First-principles data

Q: What does HSE12 give for Ru2Rh3Ag3 (Pmm2) (remark: another spin order may be lower)?
A: The total spin moment per formula unit is 8.21 μB.

Task: estimate the vdW-DF3-opt2 result for C14 HfMn2.
Answer: total spin moment 1.0 μB/formula unit

Q: What does Hartree-Fock give for MgVF5 (No. 15) (remark: other calculations of this phase find no net moment)?
A: The total magnetic moment per formula unit is 2.00 μB.

Q: What does r²SCAN give for FeCoAs2 (No. 26)?
A: The magnetic moment per formula unit is 0.00 μB.

Q: What does r²SCAN+rVV10 give for Sc3Hf3MnTeSe (No. 174) (remark: another spin order may be lower)?
A: The total magnetic moment is 2.77 μB/formula unit.

Task: estimate the HSE06 result for K2NiF4-type Rb2MgF4 (I4/mmm).
Answer: magnetic moment per formula unit 0.00 μB

Task: estimate the r²SCAN result for FeCoPd3 (R3m) (remark: another spin order may be lower).
Answer: total magnetic moment 5.97 μB/formula unit

Task: estimate the r²SCAN result for CaLaNd2Te4 (No. 123) (remark: 4f moments left out).
Answer: net magnetic moment 0.00 μB/formula unit

Task: estimate the GGA-PBE result for TaCrN2 (No. 156) (remark: another spin order may be lower).
Answer: total magnetization 1.34 μB per formula unit

Q: What does r²SCAN+rVV10 give for TaI5 (No. 2)?
A: The net magnetic moment is 0.00 μB/formula unit.

Q: What does r²SCAN+rVV10 give for La2O2Te3I2 (No. 164)?
A: The magnetic moment is 0.00 μB/formula unit.

Task: estimate the r²SCAN result for GaVO4 (No. 220).
Answer: magnetic moment 0.00 μB/formula unit

Q: What does r²SCAN give for Mg3NF3 (Pm-3m)?
A: The total spin moment is 0.00 μB/formula unit.

Task: estimate the r²SCAN+U result for FeNbO4 (No. 113).
Answer: total magnetic moment per formula unit 0.00 μB

Task: estimate the r²SCAN+rVV10 result for BaMo4Sb2O16 (C2/c).
Answer: magnetic moment 0.00 μB per formula unit

Q: What does r²SCAN give for Na2MgPt3 (R-3m)?
A: The magnetic moment is 0.00 μB/formula unit.

Q: What does r²SCAN give for Sc3IrSe3 (No. 221)?
A: The magnetic moment is 0.00 μB per formula unit.

Q: What does r²SCAN-L give for Co4IrNiAl2 (No. 65) (remark: another spin order may be lower)?
A: The magnetic moment is 4.77 μB per formula unit.

Q: What does r²SCAN+rVV10 give for LiAgF4 (I4/mcm)?
A: The total spin moment per formula unit is 0.00 μB.

Task: estimate the r²SCAN result for CsUTiTe5 (No. 51) (remark: other calculations of this phase find no net moment).
Answer: total spin moment 2.18 μB/formula unit

Q: What does HLE17 give for MnCd3Se4 (No. 111)?
A: The total magnetization is 0.00 μB per formula unit.

Q: What does GGA-PBE give for Rb5MnGe8 (R-3m) (remark: another spin order may be lower)?
A: The total magnetic moment is 4.00 μB/formula unit.

Task: estimate the r²SCAN+rVV10 result for Cs2MnBr6 (No. 225) (remark: other calculations of this phase find no net moment).
Answer: total spin moment 3.00 μB per formula unit

Q: What does r²SCAN give for Sc3FeC4 (No. 71)?
A: The magnetic moment is 0.50 μB/formula unit.

Q: What does r²SCAN give for ScIrSb (No. 62)?
A: The magnetic moment per formula unit is 0.00 μB.

Q: What does r²SCAN give for Sr2Ca2Ni3F14 (No. 189) (remark: another spin order may be lower)?
A: The total magnetic moment per formula unit is 2.00 μB.

Task: estimate the r²SCAN result for CsCO (No. 139).
Answer: magnetic moment 0.00 μB/formula unit

Q: What does r²SCAN give for CoTi3Te6 (R-3)?
A: The total spin moment per formula unit is 0.92 μB.

Task: estimate the r²SCAN result for MgBe2P2 (No. 164).
Answer: total spin moment per formula unit 0.00 μB

Task: estimate the r²SCANh result for defect chalcopyrite HgGa2Te4.
Answer: net magnetic moment 0.00 μB/formula unit

Q: What does r²SCAN+rVV10 give for Rb2H (No. 166)?
A: The total spin moment is 0.00 μB per formula unit.

Q: What does PBE+U give for Ni4SbB3O10 (No. 8)?
A: The net magnetic moment is 0.00 μB/formula unit.